Simulation summary

DFT (PBE) predicts that Heusler ErPd2Sn has a density of 10.73 g/cm³, an energy above competing phases of -30 meV/atom and a states at Fermi level of 0.47 per eV per atom.
r2SCAN meta-GGA gives Li2 Pt1 (P6/mmm) a density of 8.68 g/cm³, an energy above competing phases of -53 meV/atom, a cohesive energy of 3.50 eV/atom and a states at Fermi level of 0.22 per eV per atom.
r²SCAN+U predicts that Cl4 Fe1 Rb2 (I4/mmm) has a density of 3.03 g/cm³ and an energy above competing phases of -11 meV/atom.
r²SCAN+U predicts that corundum-type Mn$_2$O$_3$ has a density of 5.08 g/cm³, an energy above competing phases of 63 meV/atom and a states at Fermi level of 0.29 per eV per atom. In the lab, Mn2O3 (phase not stated) shows a density of 4.8 g/cm³.
r2SCAN meta-GGA gives Ga12 Rh1 Y4 (Im$\bar{3}$m) a density of 6.86 g/cm³, an energy above competing phases of 14 meV/atom, a cohesive energy of 3.96 eV/atom and a states at Fermi level of 0.27 per eV per atom.
r2SCAN meta-GGA predicts that Hg2 Na1 Sr1 (Amm2) has a density of 6.89 g/cm³, an energy above competing phases of 46 meV/atom, a cohesive energy of 1.33 eV/atom and a states at Fermi level of 0.69 per eV per atom.
r²SCAN+rVV10 predicts that Au1 I2 K1 (I4/mcm) has a density of 5.37 g/cm³, an energy above competing phases of 55 meV/atom and a cohesive energy of 2.73 eV/atom.
DFT (PBE) gives Ba1 Ir4 La1 (F$\bar{4}$3m) a density of 14.55 g/cm³, an energy above competing phases of -10 meV/atom, a cohesive energy of 6.29 eV/atom and a states at Fermi level of 1.33 per eV per atom.
r²SCAN+rVV10 gives Cl1 O4 V1 (P1) (non-spin-polarized) a density of 3.17 g/cm³ and a cohesive energy of 4.28 eV/atom.
DFT (PBE) gives Li5Ru4Rh6Si5 (I4/mmm) a density of 8.16 g/cm³, an energy above competing phases of 6 meV/atom, a cohesive energy of 5.24 eV/atom and a states at Fermi level of 0.62 per eV per atom.
r2SCAN meta-GGA gives Cu1 O3 Si1 (Pmma) a density of 3.98 g/cm³, an energy above competing phases of 51 meV/atom and a cohesive energy of 5.48 eV/atom.
DFT (PBE) predicts that As2 K2 Pt1 (Cmcm) has a density of 4.92 g/cm³, a cohesive energy of 3.00 eV/atom and a states at Fermi level of 0.83 per eV per atom.
DFT (PBE) gives vacancy-ordered double perovskite Cs$_2$ZrI$_6$ a density of 4.28 g/cm³, an energy above competing phases of -59 meV/atom and a cohesive energy of 3.00 eV/atom.
r²SCAN+U predicts that LiNiVF7 (C2) has a density of 3.77 g/cm³ and an energy above competing phases of 14 meV/atom.
r²SCAN+rVV10 predicts that Bi1 I6 Tl3 (C2/m) has a density of 6.21 g/cm³, an energy above competing phases of 51 meV/atom and a cohesive energy of 2.43 eV/atom.
r2SCAN meta-GGA predicts that NaHfIrSn (F-43m) has a density of 11.96 g/cm³, an energy above competing phases of 180 meV/atom and a cohesive energy of 4.93 eV/atom.
r2SCAN meta-GGA gives Ag1 As5 Bi1 P8 Sb1 (P2$_1$/m) a density of 4.22 g/cm³, an energy above competing phases of 21 meV/atom and a cohesive energy of 3.08 eV/atom.
HSE06 hybrid DFT predicts that K1 Pb1 Tl1 (P6$_3$/mmc) has a density of 6.03 g/cm³.
DFT (PBEsol) predicts that C3 Hf2 Ti1 (P$\bar{3}$m1) has a density of 10.64 g/cm³, a mean distance to the nearest neighbour of 2.243 Å, a lattice constant a of 3.194 Å, a lattice constant c of 7.788 Å and a mean distance from the Hf site to its 6 nearest neighbours of 2.280 Å.
r²SCAN+U predicts that Al1 Li4 O6 Sb1 (C2) has a density of 4.25 g/cm³ and an energy above competing phases of -10 meV/atom.
r²SCAN+U gives Be2 Ge1 La2 O7 (P$\bar{4}$2$_1$m) (non-spin-polarized) a density of 5.45 g/cm³.
r²SCAN+rVV10 predicts that Ge1 Hg1 Se4 Zn1 (I$\bar{4}$) has a density of 6.19 g/cm³, an energy above competing phases of 19 meV/atom and a cohesive energy of 2.90 eV/atom.
r²SCAN+rVV10 predicts that Ba1 F1 Ge1 Sn1 (P4/nmm) has a density of 5.93 g/cm³, a cohesive energy of 4.44 eV/atom and a states at Fermi level of 0.148 per eV per atom.
r2SCAN meta-GGA gives Cu1 F3 Na1 (Pnma) a density of 4.10 g/cm³ and an energy above competing phases of -9 meV/atom.